trigonal C$_2$N$_4$Zr$_9$ (P-3c1, trigonal) was studied in DFT (r2SCAN), where its resistivity times mean free path along worst axis equals 19.7 ×10⁻¹⁶ Ω m² and its spin polarisation of current equals -1 %.